Calculated properties

| crystal | space group | method | result |
|---|---|---|---|
| monoclinic Ga3Pd2Sc2 | C2/m | r²SCAN | unscreened plasma energy of free electrons 4.11 eV; least unscreened plasma energy over polarisations 3.02 eV; lowest plasmon 13.57 eV; plasmonic quality −ε1/ε2 at 633 nm 0.35; sunlight absorbed by an opaque piece 39 %; daylight through a 10 nm film 32 % |
| LaAuIn5 | P4/mmm | r²SCAN | unscreened plasma energy of free electrons 5.20 eV; least unscreened plasma energy over polarisations 4.41 eV; lowest plasmon 11.73 eV; plasmonic quality −ε1/ε2 at 633 nm 0.67; sunlight absorbed by an opaque piece 30 %; daylight through a 10 nm film 20 % |
| orthorhombic AgPd3Mg2 | Cmmm | r²SCAN | unscreened plasma energy of free electrons 6.20 eV; least unscreened plasma energy over polarisations 5.68 eV; plasmonic quality −ε1/ε2 at 633 nm 0.54; sunlight absorbed by an opaque piece 33 %; daylight through a 10 nm film 32 %; width of hyperbolic range 0.00 eV |
| monoclinic Hf5GaS8 | C2/m | r²SCAN | unscreened plasma energy of free electrons 2.31 eV; least unscreened plasma energy over polarisations 1.31 eV; lowest plasmon 20.20 eV; sunlight absorbed by an opaque piece 61 %; daylight through a 10 nm film 64 %; width of hyperbolic range 0.00 eV |
| YSc2Pt2In3 | Amm2 | r²SCAN | unscreened plasma energy of free electrons 4.05 eV; least unscreened plasma energy over polarisations 3.06 eV; lowest plasmon 12.60 eV; plasmonic quality −ε1/ε2 at 633 nm 0.30; sunlight absorbed by an opaque piece 38 %; daylight through a 10 nm film 25 % |
| orthorhombic ZnPdIr8B6 | Pmmm | r²SCAN | unscreened plasma energy of free electrons 5.36 eV; least unscreened plasma energy over polarisations 2.43 eV; sunlight absorbed by an opaque piece 42 %; daylight through a 10 nm film 29 %; width of hyperbolic range 0.00 eV; mean interband ε2 from 800 to 2500 nm 27 |
| rhombohedral ZnIrSr2 | R3m | r2SCAN+rVV10 | unscreened plasma energy of free electrons 3.80 eV; lowest plasmon 5.57 eV; plasmonic quality −ε1/ε2 at 633 nm 0.30; sunlight absorbed by an opaque piece 47 %; daylight through a 10 nm film 38 %; width of hyperbolic range 0.00 eV |
| orthorhombic ZnPtZr | Cmcm | r²SCAN | unscreened plasma energy of free electrons 4.36 eV; least unscreened plasma energy over polarisations 4.15 eV; lowest plasmon 14.52 eV; plasmonic quality −ε1/ε2 at 633 nm 0.06; sunlight absorbed by an opaque piece 44 %; daylight through a 10 nm film 29 % |